Calculated properties

With r2SCAN, we obtain for the (100) surface of spinel ZnIn2O4 in Fd-3m a semilocal electron affinity χ = E_vac − EC of 4.37 eV and a VBM depth below vacuum (semi-local functional) of 6.29 eV.

With r²SCAN+rVV10, we obtain for the (105) surface of Mg5Se4S in Immm a semilocal electron affinity χ = E_vac − EC of 2.72 eV and a VBM depth below vacuum (semi-local functional) of 5.21 eV.

With r²SCAN+rVV10, we obtain for I10IrTb6 (001) in P-1 (remark: 4f levels left out) a semilocal electron affinity χ = E_vac − EC of 4.02 eV and a VBM depth below vacuum (semi-local functional) of 4.15 eV.

Calculations on the (11-1) surface of AgHg2InS4 in Cm with r²SCAN+rVV10 yield a semilocal electron affinity χ = E_vac − EC of 5.40 eV and a VBM depth below vacuum (semi-local functional) of 5.48 eV.

With r²SCAN+rVV10, we obtain for the (010) surface of CdBeS2 in Pna21 a semilocal electron affinity χ = E_vac − EC of 3.32 eV and a VBM depth below vacuum (semi-local functional) of 6.44 eV.

With r²SCAN+rVV10, we obtain for Al2HgSe2 (0001) in R-3m (remark: from the mean of two faces 0.3 eV apart) a semilocal electron affinity χ = E_vac − EC of 4.21 eV and a VBM depth below vacuum (semi-local functional) of 5.73 eV.

Calculations on Ga2Se2Te (110) in I41md with r²SCAN+rVV10 yield a semilocal electron affinity χ = E_vac − EC of 3.62 eV and a VBM depth below vacuum (semi-local functional) of 5.55 eV.

Calculations on C12GeSi11 (11-20) in P3m1 with r²SCAN+rVV10 yield a semilocal electron affinity χ = E_vac − EC of 3.45 eV and a VBM depth below vacuum (semi-local functional) of 5.96 eV.